{"compound": "a-Sn24.2Al6.8Zn2.5Ga2.1O64.3", "method": "r2SCAN+rVV10", "remark": "a learned potential made the glass", "gravimetric density [g/cc]": 5.928, "tensile modulus [GPa]": 130.145, "mean coordination of the cations": 5.505, "average nearest-neighbor bond length [Å]": 2.013, "formation energy per atom [eV/atom]": -1.994}
{"compound": "TiMn7Na32O32", "space_group": "#1", "method": "r2SCAN+U", "volumetric mass density [g/cc]": 2.90, "E_hull (compound itself excluded from the hull) [meV per atom]": 24}